DFT results

1. GaInSe2Te2Zn [C2]: PET-OMat-S (machine-learned potential) unit cell volume (14 atoms) 425.1 Å³, volume per atom 30.37 Å³
2. BaMn2P2 [I4/mmm]: rVV10 unit cell volume (10 atoms) 188.5 Å³
3. Na2B3 [I4/mmm]: r2SCAN+rVV10 unit cell volume (20 atoms) 238.8 Å³
4. hexagonal-diamond Ge [P63/mmc]: DFT (LDA) unit cell volume (4 atoms) 87.28 Å³
5. 3R-WS2 [R3m]: DFT (LDA) unit cell volume (hexagonal axes) 151.3 Å³, number of formula units Z 3
6. CoPd3Cu2Sn6 [P-3m1]: DFT-PBE unit cell volume 241.4 Å³, number of formula units Z 1
7. BiPaPd2 [Fm-3m]: DFT (r2SCAN) unit cell volume 334.1 Å³, number of atoms in the cell 16
8. perovskite-type RbNbO3 [Amm2]: DFT-PBE unit cell volume 145.8 Å³, number of atoms in the cell 10
9. MoTe4W [Cm]: r2SCAN+rVV10 unit cell volume 310.4 Å³, number of formula units Z 2
10. Sr3Ti2Si(BO3)6 [P-1]: DFT (r2SCAN) unit cell volume 326.4 Å³, number of formula units Z 1, volume per atom 10.88 Å³
11. F6MgPb [R-3]: PBEsol+D3 unit cell volume (hexagonal axes) 314.6 Å³, number of atoms in the cell 24, volume per atom 13.11 Å³
12. Zr8N5 [P-4m2]: DFT-PBEsol unit cell volume (Z = 1) 189.8 Å³
13. Ca2Zn4Si3Ge [Amm2]: DFT-PBEsol (remark: doubtful: it relaxed to a cell whose proportions differ from the given one's by over 8%) unit cell volume 356.7 Å³, number of formula units Z 2, volume per atom 17.84 Å³
14. O4SiSn [P2]: DFT-PBEsol unit cell volume 312.8 Å³, number of formula units Z 3
15. Ga4BSb5 [R3m]: DFT (r2SCAN) unit cell volume (hexagonal axes, 30 atoms) 800.1 Å³
16. Ga3Sc2 [Immm]: DFT-PBEsol unit cell volume 184.9 Å³, number of formula units Z 2